First-principles data

Q: What does hybrid DFT (HSE06) give for C12H15NO4S in P-1?
A: The calculated bandgap is 4.27 eV.

Q: What does r²SCAN+rVV10 give for a neutral H vacancy in C16H12Ag2N8 in P-1 (site 2i at 0.2 0.92 0.56, H-rich)?
A: The unrelaxed formation energy E$_{f}$ is 2.22 eV and the variation of the total magnetic moment is 1 μB.